compound & symmetry & theory & DOS at the Fermi level [per eV per atom] \\
\hline
Sc4Zr & I4/m & r2SCAN & 1.23 \\
Ti10Sn6B & P-31m & r2SCAN & 0.73 \\
Y3ScS4 & Cmmm & r2SCAN & 0.46 \\
Y8P3NS4 & R-3m & r2SCAN & 0.27 \\
YPS & P4/nmm & r2SCAN & 0.077 \\
Sc5NiPd4 & P4/mmm & r2SCAN & 0.60 \\
Ti4InSiN2 & P-6m2 & r2SCAN & 0.52 \\
V2PtN & R-3m & r2SCAN & 0.62 \\
Ba8ZnGe2 & C2/m & r2SCAN & 0.36 \\
Au4SnBi & F-43m & r2SCAN & 0.29 \\
YPd6Sn & P4/mmm & r2SCAN & 0.21 \\
Sr3IrIn3 & C2/m & r2SCAN & 0.60 \\